First-principles data

r2SCAN meta-GGA run on Ni3Cu2Ge (No. 65) finished: small-sphere absorption in water over the 400–700 nm range = 19 μm²/μm³, small-sphere absorption in water over the 700–1350 nm range = 4.4 μm²/μm³
r2SCAN meta-GGA run on Sc2Rh3Zn (No. 164) finished: small-sphere absorption in water over the 400–700 nm range = 18 μm²/μm³, small-sphere absorption in water over the 700–1350 nm range = 4.9 μm²/μm³
r2SCAN+rVV10 run on Ba3Au3P2 (No. 63) finished: small-sphere absorption in water over the 400–700 nm range = 16 μm²/μm³, small-sphere absorption in water over the 700–1350 nm range = 3.7 μm²/μm³
r2SCAN meta-GGA run on Pt2B (No. 194) finished: small-sphere absorption in water over the 400–700 nm range = 19 μm²/μm³, small-sphere absorption in water over the 700–1350 nm range = 5.7 μm²/μm³
r2SCAN meta-GGA run on CaPt5 (No. 191) finished: small-sphere absorption in water over the 400–700 nm range = 16 μm²/μm³, small-sphere absorption in water over the 700–1350 nm range = 3.7 μm²/μm³
r2SCAN meta-GGA run on Mg3In (R-3m) finished: small-sphere absorption in water over the 400–700 nm range = 6.3 μm²/μm³, small-sphere absorption in water over the 700–1350 nm range = 1.8 μm²/μm³
r2SCAN meta-GGA run on ZnGa3Al4 (No. 44) finished: small-sphere absorption in water over the 400–700 nm range = 3.4 μm²/μm³, small-sphere absorption in water over the 700–1350 nm range = 0.99 μm²/μm³
r2SCAN meta-GGA run on eta-Ti3NiAl2O finished: small-sphere absorption in water over the 400–700 nm range = 16 μm²/μm³, small-sphere absorption in water over the 700–1350 nm range = 5.4 μm²/μm³
r2SCAN meta-GGA run on Ca3AgAl3Sn2 (No. 189) finished: small-sphere absorption in water over the 400–700 nm range = 14 μm²/μm³, small-sphere absorption in water over the 700–1350 nm range = 4.1 μm²/μm³
r2SCAN meta-GGA run on Nb5Ru6Zn (Cmmm) finished: small-sphere absorption in water over the 400–700 nm range = 7.0 μm²/μm³, small-sphere absorption in water over the 700–1350 nm range = 3.6 μm²/μm³
r2SCAN meta-GGA run on GdRu2Si2 (No. 139) finished: small-sphere absorption in water over the 400–700 nm range = 17 μm²/μm³, small-sphere absorption in water over the 700–1350 nm range = 8.1 μm²/μm³
r2SCAN meta-GGA run on ScAgZn4 (P6/mmm) finished: small-sphere absorption in water over the 400–700 nm range = 18 μm²/μm³, small-sphere absorption in water over the 700–1350 nm range = 4.6 μm²/μm³
r2SCAN meta-GGA run on SrAg4F12 (Im-3m) finished: small-sphere absorption in water over the 400–700 nm range = 76 μm²/μm³, small-sphere absorption in water over the 700–1350 nm range = 13 μm²/μm³
r2SCAN meta-GGA run on HfRh5Al4 (No. 123) finished: small-sphere absorption in water over the 400–700 nm range = 18 μm²/μm³, small-sphere absorption in water over the 700–1350 nm range = 5.1 μm²/μm³
r2SCAN meta-GGA run on YSc5Al4 (No. 123) finished: small-sphere absorption in water over the 400–700 nm range = 16 μm²/μm³, small-sphere absorption in water over the 700–1350 nm range = 4.5 μm²/μm³
r2SCAN meta-GGA run on CaHf5N6 (C2/m) finished: small-sphere absorption in water over the 400–700 nm range = 58 μm²/μm³, small-sphere absorption in water over the 700–1350 nm range = 1.8 μm²/μm³